Compound; Symmetry; Theory; Unscreened plasma frequency [eV]; Root mean square (RMS) electron velocity on the Fermi surface [×10⁵ m/s]; Interconnect figure of merit ρλ [×10⁻¹⁶ Ω m²]; Smallest intraband plasma frequency [eV]; Plasma frequency along the direction where it is highest [eV]; Figure of merit ρλ along the optimal transport axis [×10⁻¹⁶ Ω m²]
tetragonal Hf4Ir3Ni; I4/mmm, no. 139; DFT (r2SCAN); 4.68; 4.40; 10.5; 4.20; 4.90; 9.68
tetragonal EuLi4N2; I41/amd, no. 141; DFT (r2SCAN); 0.44; 1.10; 432; 0.32; 0.49; 318
trigonal AmLi3P2; P-3m1, no. 164; DFT (r2SCAN); 2.52; 2.81; 22.7; 0.99; 3.00; 16.4
SrLa2Zn3; P4/mmm; DFT (r2SCAN); 3.38; 4.20; 19.6; 2.90; 3.59; 17.2
orthorhombic AgCaSi3Sr; Fmmm, no. 69; DFT (r2SCAN); 1.68; 4.33; 77.1; 1.36; 2.18; 48.4
tetragonal B2Ir5Sc2Ti; P4/mbm, no. 127; DFT (r2SCAN); 3.46; 5.16; 22.7; 0.77; 5.89; 8.00
ErTiSi; P4/nmm; DFT (r2SCAN); 2.85; 3.94; 24.6; 1.75; 3.26; 19.0
orthorhombic CuLa4Si3; Pmm2, no. 25; DFT (r2SCAN); 1.92; 2.40; 36.0; 1.13; 2.66; 20.5